With r2SCAN meta-GGA, we obtain for ZnNi14W [P4/mmm] a local magnetic moment on W of -0.09 μB.

Calculations on Cu6MgGe2 [P4/mmm] with r2SCAN meta-GGA yield a Cu 3d orbital occupancy per atom of 9.8, a normalized first moment of the occupied Cu 3d projected density of states about EF of -3.24 eV, a Ge 4s orbital occupancy per atom of 1.5, a normalized first moment of the occupied Ge 4s projected density of states about EF of -9.32 eV, a Ge 4p orbital occupancy per atom of 3.6 and a normalized first moment of the occupied Ge 4p projected density of states about EF of -3.79 eV.

With r2SCAN meta-GGA, we obtain for Ta2HfGaN2 [P6_3/mmc] an ε″ (interband, 0.5 eV) of 62, an ε″ (interband, 0.75 eV) of 32, an ε″ (interband, 1 eV) of 19, an ε″ (interband, 1.25 eV) of 16, an ε″ (interband, 1.5 eV) of 20 and an ε″ (interband, 2 eV) of 31.

With HSE06 hybrid DFT, we obtain for a pair made of a substitutional Au atom and a substitutional N atom in diamond cubic Si a magnetic moment (q = +1) of 1 μB and a magnetic moment (q = -1) of 1 μB.

Calculations on CaTi(BO3)2 [R-3] (temperature: 300, mass of: Ca, mass: 137.3) with Boltzmann equation in r2SCAN, with Ca's mass set to 137.3 yield a relative coherence contribution to the lattice thermal conductivity at 300 K (BTE, r2SCAN, one element's mass changed) of 4.44 %, a four-phonon scattering fraction for heat-carrying modes at 300 K from the Boltzmann transport equation with r2SCAN and an altered atomic mass for one element of 6.6 %, a κ-weighted median phonon MFP at 300 K with mass substitution on one element (Boltzmann transport, r2SCAN meta-GGA) of 38.5 nm, a r2SCAN phonon thermal conductivity in the a direction at 300 K from Boltzmann transport theory with one element's mass artificially altered of 7.78 W/m·K, a r2SCAN lattice thermal conductivity κ_lat in the b direction at 300 K from the Boltzmann transport equation with one element's mass altered of 7.78 W/m·K and a κL along c at 300 K (r2SCAN BTE, mass of one atomic species changed) of 5.03 W/m·K.

Calculations on the Na interstitial in B-Ta2O5 [C2/c] with r2SCAN with HSE06 band edges (remark: further charges may be stable) yield a N_unpaired (q = +1) of 0.00 and a N_unpaired (q = 0) of 1.

Calculations on Cu5Ge [C2/m] with BEEF-vdW yield a cell volume per atom of 12.9 Å^3/atom.

With DFT (PBEsol), we obtain for Hf4SiP [I422] a wavenumber of the lowest-lying optical phonon at the Brillouin zone centre (negative if imaginary) of 116.8 cm-1, a ρab (phonon-limited, 300 K) of 43.17 μΩ cm, a c-axis ρe-ph at 300 K of 8.773 μΩ cm, an e-ph coupling constant of 0.198 and a 300 K electron mean free path of 11.67 nm.

Calculations on Ba2CuAu6In [C2/m] with r2SCAN meta-GGA yield a ρλ product along the least favorable axis of 45.3 ×10⁻¹⁶ Ω m².

With r2SCAN meta-GGA, we obtain for Mo5V6As [Immm] a density of states at the Fermi level of 0.59 per eV per atom.

With r2SCAN meta-GGA, we obtain for a neutral Si vacancy defect (next to 3 Si and 1 Sn) in ordered Sn0.6Ge0.1Si0.3 [R3m] (30-atom supercell, elemental reference states) a defect formation enthalpy ΔHf of 1.87 eV.

Calculations on CoCr2Se4 [C2/m] with r2SCAN meta-GGA yield a m*_DOS (electrons) of 10 m0, a CB effective density of states at 300 K of 8.1e+20 cm⁻³, an energy offset of the next same-spin conduction band of 0.40 eV, a hole effective mass mh* of 0.85 m0, a mdh* of 2.0 m0 and an effective DOS Nv (T = 300 K) of 7.2e+19 cm⁻³.

Calculations on BiAlCa2O6 [I4/m] with r2SCANh yield a calculated smallest direct gap of 2.878 eV.

With MACE-MPA-0 (machine-learned potential), we obtain for TaSiCSn [Pmm2] a cell volume per atom of 17.5 Å^3/atom.

With r2SCAN meta-GGA, we obtain for RhNi4 [I4/m] a cell volume per atom of 11.3 Å^3/atom.

With r2SCAN meta-GGA, we obtain for Ba2PrSbO6 [R-3] an average Bader volume of Ba of 23.7 Å^3, an average Bader volume of Pr of 16.4 Å^3, an average Bader volume of Sb of 8.9 Å^3 and an average Bader volume of O of 14.6 Å^3.